Computed values

Q: What does PBEsol give for TiNiAl (space group No. 194)?
A: The unit-cell volume (Z = 2) is 80.77 Å³.

Q: What does r2SCAN give for BaNdSn2S6 (space group Pmc21)?
A: The unit-cell volume is 977.6 Å³ and the number of atoms in the cell is 40.

Q: What does r²SCAN+rVV10 give for Cd₅P₂I₄ (space group No. 157)?
A: The unit-cell volume is 376.2 Å³, the number of atoms in the cell is 11 and the volume per atom is 34.20 Å³.

Q: What does PET-OMat-S (machine-learned potential) give for Ni3GeSe4 (space group Amm2)?
A: The unit-cell volume is 327.0 Å³ and the number of atoms in the cell is 16.

Task: estimate the r2SCAN result for YFeRh₂B₂ (space group No. 191).
Answer: unit-cell volume (18 atoms) 226.4 Å³ and volume per atom 12.58 Å³

Task: estimate the r²SCAN+rVV10 result for Th2Cu2Sn (space group P4/mbm).
Answer: unit-cell volume 224.4 Å³ and number of formula units Z 2

Task: estimate the PBEsol result for BeZnGe₂As₄ (space group No. 82).
Answer: unit-cell volume 334.9 Å³, number of atoms in the cell 16 and volume per atom 20.93 Å³

Q: What does r2SCAN give for Li2SrO2 (space group P-3m1)?
A: The unit-cell volume (5 atoms) is 59.80 Å³.

Task: estimate the BLYP result for rhombohedral bismuth(III) telluride (remark: it relaxed far from the starting structure).
Answer: unit-cell volume (hexagonal axes, Z = 3) 888.4 Å³

Q: What does PET-MAD-S 1.6 (machine-learned potential) give for LiIr₂Sn (space group No. 225)?
A: The unit-cell volume is 233.5 Å³ and the number of formula units Z is 4.

Q: What does r²SCAN+rVV10 give for AgBTe2 (space group I-42d)?
A: The unit-cell volume is 382.6 Å³ and the number of formula units Z is 4.

Q: What does r²SCAN+rVV10 give for Ba4AgZn (space group P4/mmm)?
A: The unit-cell volume is 256.0 Å³ and the number of formula units Z is 1.